Calculated properties

InIr4Te8 (F-43m) was studied in r2SCAN+rVV10, where its permittivity at 633 nm (ε1) equals 10 and its permittivity at 633 nm (ε2) equals 12. monoclinic NdSe$_2$ (P2$_1$/c, #14) (at T = 300 K) was studied in r2SCAN+rVV10, where its median free path (heat carriers) equals 19 nm, its median speed (heat carriers) equals 2.1 km/s and its median lifetime (heat carriers) equals 8.1 ps. Within r²SCAN, orthorhombic Te$_2$SO$_4$F$_6$ (P2$_1$2$_1$2$_1$, #19) is found to have an elastic constant (C44) of 8.9 GPa, an elastic constant (C55) of 7.2 GPa and an elastic constant (C66) of 6.5 GPa. Within r2SCAN+rVV10, HgICl2 (P-1) is found to have an energy above hull of 68 meV/atom, a cohesive energy of 1.77 eV/atom, a density of 4.62 g/cm³ and a formation energy with spin-orbit coupling of -0.563 eV/atom. Hg2InAlI4 (P1) (+1.5% biaxial strain in the (001) plane) was studied in TASK, where its calculated band gap equals 2.62 eV. rhombohedral BaRu(BO$_3$)$_2$ (R$\bar{3}$, #148) was studied in r²SCAN, where its mean Bader basin volume (Ba) equals 24.1 Å³, its mean Bader basin volume (Ru) equals 10.7 Å³, its mean Bader basin volume (B) equals 1.7 Å³ and its mean Bader basin volume (O) equals 14.3 Å³. anti-CdI2-type Ti$_2$O was studied in LDA, where its lowest optical phonon at the zone centre (negative if imaginary) equals 165.2 cm⁻¹. MgV4O10 (Pmm2) was studied in r2SCAN+U, where its field gradient Vzz (Mg) equals -1.85 ×10²¹ V/m², its field gradient's asymmetry (Mg) equals 0.10, its quadrupole coupling size (Mg) equals 8.91 MHz and its highest NQR line (Mg) equals 2.67 MHz. Within HSE, TiPd9Te2 (P4/mmm) is found to have a calculated band gap of 0.00 eV. Within r²SCAN, trigonal KScSnF$_6$ (P3, #143) is found to have an energy above hull of 76 meV/atom, a cohesive energy of 4.83 eV/atom, a density of 3.66 g/cm³ and a formation energy with spin-orbit coupling of -3.337 eV/atom. trigonal Sr$_3$BiFe$_2$O$_9$ (P$\bar{3}$m1, #164) was studied in r2SCAN+U, where its states at Fermi level with spin-orbit coupling equals 0.07 per eV per atom. Within HSE, orthorhombic BaLa$_2$CoO$_5$ (Immm, #71) is found to have a sizes of the largest moments within atomic spheres (Co) of 2.51 μB.